First-principles data

* VPtS2Se2 [Pm]: HSE12s calculated bandgap 0.0 eV
* rubidium copper oxide (Rb6Cu2O5) [Cm]: DFT-HSE06 calculated bandgap 2.8 eV
* BaSb2O6 [P-31m]: DFT-r2SCAN calculated bandgap 3.8 eV
* potassium fluoride (KF2) [C2]: DFT-HSE06 calculated bandgap 4.3 eV
* vanadium niobium oxide (VNbO4) [C2/m], (001) slab, d_slab = 6.2 Å: DFT-HSE06 calculated bandgap 2.6 eV
* L21 ZrPd2In: sX-LDA calculated bandgap 0.0 eV; vs expt.: band gap 0 eV (Heusler, a metal, no gap)
* Hg2Zn3S2Te3 [Imm2]: DFT-r2SCAN calculated bandgap 0.3 eV
* Ca4UN4 [C2/m]: DFT-HSE06 calculated bandgap 1.2 eV
* BGe2As [I-42d]: MS2 calculated bandgap 0.3 eV
* Na2LaBiSe4 [P2/m]: DD-r2SCANH calculated bandgap 2.5 eV
* copper oxide (CuO) [I4/m], (100) slab, d_slab = 3.4 Å: PBEsol+DMFT calculated bandgap 1.6 eV
* In2Al5P5Sb2 [R3m], under uniaxial strain of -1.5% in the [11-20] direction: DFT-r2SCAN calculated bandgap 0.3 eV
* GeO2 [C2]: DFT-HSE06 calculated bandgap 5.6 eV; vs expt.: GeO2 (rutile, P42/mnm): band gap 4.68 eV
* BiAsTe3 [R3m]: MGGAC calculated bandgap 0.8 eV
* Ta3Zr3CN2 [P3m1]: DFT-HSE06 calculated bandgap 0.0 eV
* NiCd intermetallic [Pnma]: DFT-PBEsol calculated bandgap 0.0 eV
* Sn0.857Mo0.143S2 [P-3m1], random alloy: DFT-HSE06 calculated bandgap 0.8 eV
* Ga2Al3As5 [Cm]: DFT-HSE06 calculated bandgap 2.1 eV
* antifluorite Rb2S [Fm-3m]: DFT-HSE06 calculated bandgap 2.9 eV
* La2Zr2O5SeS [Cmcm]: DFT-HSE06 calculated bandgap 2.9 eV
* W2Nb [Cmcm], +1.2% biaxial strain in the (100) plane: HISS+SOC calculated bandgap 0.0 eV
* yttrium nickel aluminum oxide (Y2NiAlO6) [P21/c]: DFT-HSE06 calculated bandgap 2.3 eV
* NaGaSi3O8 [P-1]: DFT-HSE06 calculated bandgap 6.5 eV
* Na3CeY2S6 [C2/m]: DFT-HSE06 calculated bandgap 2.9 eV
* AlBN2 [Pmc21]: WC calculated bandgap 4.1 eV
* BaAg6Sn2 intermetallic [P4/mmm]: DFT-HSE06 calculated bandgap 0.0 eV
* thallium barium fluoride (TlBa2F8) [Imm2]: DFT-HSE06 calculated bandgap 0.0 eV
* PdPt3Ag2Ga2 intermetallic [I4mm]: PBEsol+DMFT calculated bandgap 0.0 eV
* CH6LiN5O5 [P21/c]: DFT-HSE06 calculated bandgap 4.7 eV
* alpha-LiAlO2 [R-3m]: GW (G₀W₀@r2SCAN) calculated bandgap 10.2 eV
* WFe4Ni intermetallic [F-43m]: DFT-r2SCAN calculated bandgap 0.0 eV
* lithium neptunium titanium sulfide (Li3Np3TiS8) [R-3m]: DFT-r2SCAN calculated bandgap 0.0 eV